{"compound": "InSbSe4", "space_group": "#10", "system": "at 300 K", "method": "r2SCAN+rVV10", "wavenumber below which modes carry 50% of the heat in a polycrystal with 100 nm grains [cm^-1]": 57, "wavenumber below which modes carry 90% of the heat in a polycrystal with 100 nm grains [cm^-1]": 111}
{"compound": "PbMgCr2O8", "space_group": "#164", "method": "r2SCAN shifted to the HSE06 gap", "E_onset (direct absorption, α = 1/μm) [eV]": 3.68, "calculated offset of the absorption onset above the band gap [eV]": 0.05, "E_onset (direct absorption, α = 10/μm) [eV]": 4.00, "direct contribution to the absorption coefficient at 589 nm [per μm]": 0.00, "photovoltaic efficiency limit of a 0.5 μm film from direct optical transitions [%]": 0.6}